DFT results

* monoclinic CsH$_{5}$I$_{2}$O$_{6}$F$_{4}$ [#14]: r²SCAN C$_{44}$ 13.1 GPa, C$_{55}$ 9.4 GPa, C$_{66}$ 8.6 GPa, C$_{15}$ -0.9 GPa, C$_{25}$ 0.3 GPa, C$_{35}$ 0.8 GPa
* orthorhombic RbSrPO$_{4}$ [#62]: r²SCAN C$_{44}$ 15.6 GPa, C$_{55}$ 24.0 GPa, C$_{66}$ 31.2 GPa
* BaGaNbO5 [C2/c]: r²SCAN (remark: elastically unstable) C$_{46}$ 21.0 GPa
* monoclinic C$_{4}$H$_{4}$BrKN$_{2}$O$_{3}$ [#14]: r2SCAN+rVV10 C$_{11}$ 46.6 GPa, C$_{12}$ 14.9 GPa, C$_{13}$ 15.0 GPa, C$_{22}$ 24.2 GPa, C$_{23}$ 13.0 GPa, C$_{33}$ 39.7 GPa
* monoclinic Se$_{3}$S$_{2}$ [#9]: r2SCAN+rVV10 C$_{46}$ 2.1 GPa
* orthorhombic ErCoSn [#62]: r²SCAN C$_{44}$ 57.7 GPa, C$_{55}$ 56.5 GPa, C$_{66}$ 56.2 GPa
* tetragonal AgZn$_{2}$GaS$_{4}$ [#121]: r²SCAN C$_{11}$ 99.1 GPa, C$_{12}$ 62.7 GPa, C$_{13}$ 63.1 GPa, C$_{33}$ 94.8 GPa, C$_{44}$ 38.3 GPa, C$_{66}$ 40.7 GPa
* orthorhombic La$_{2}$(CN$_{2}$)NCl [#65]: r²SCAN C$_{44}$ 15.7 GPa, C$_{55}$ 15.5 GPa, C$_{66}$ 37.3 GPa